Calculated properties

compound & space group & theory & result \\
\hline
AlN$_2$Nb & P6$_3$mc, #186 & r2SCAN & unit-cell volume (8 atoms) 85.28 Å³; volume per atom 10.66 Å³ \\
SrLaAg2Ga2 & P-3m1 & PET-OMAD-S (machine-learned potential) & volume of the unit cell 144.9 Å³; number of formula units Z 1; volume per atom 24.15 Å³ \\